At the PET-OMat-S (machine-learned potential) level, Mn₂AlB₂ MAB phase shows a unit-cell volume of 90.43 Å³, a number of atoms in the cell of 10 and a volume per atom of 9.043 Å³. At the PET-MAD-S 1.6 (machine-learned potential) level, Br1 Cl1 Sr1 in R3̄m shows a conventional cell volume (hexagonal axes, 18 atoms) of 560.6 Å³. According to GGA-PBEsol, Pb1 Sn5 Te6 in P3̄1m has a cell volume (Z = 1) of 383.8 Å³ and a volume per atom of 31.99 Å³. According to BLYP, tetragonal BiOBr (remark: it relaxed far from the starting structure) has a cell volume (6 atoms) of 215.8 Å³.